Simulation summary

crystal, space group, functional, remark, result
Au(BF4)F, P4/n, HSE, -, theoretical minimum direct band gap 2.66 eV; theoretical Eg (with SOC) 2.42 eV
Bi2Te4O11, No. 14, HSE, -, theoretical minimum direct band gap 4.14 eV
PrLaCs2Se4, No. 10, HSE, 4f levels left out, theoretical minimum direct band gap 2.73 eV
SiPN3, No. 33, HSE, -, theoretical minimum direct band gap 5.79 eV